Formula, Space group, Method, Result
SiTe2 (silicon ditelluride), "Fdd2, No. 43", PET-OMat-S (machine-learned potential), volume of the unit cell (Z = 24) 2939 Å³
RuCuAl4, I422, PET-OMAD-S (machine-learned potential), unit cell volume 180.8 Å³; number of atoms in the cell 12